Simulation summary

ordered LiAg<sub>2</sub>In<sub>0.5</sub>Ga<sub>0.5</sub> in P4/mmm / r2SCAN / V<sub>zz</sub>(Ag) -0.88 ×10²¹ V/m² / electric field gradient asymmetry η at the silver nucleus 0.57 / V<sub>zz</sub>(In) -2.09 ×10²¹ V/m² / electric field gradient asymmetry η at the indium nucleus 0.00 / unsigned quadrupole coupling constant (QCC) of In 39.1 MHz / highest nuclear quadrupole resonance frequency of indium 6.51 MHz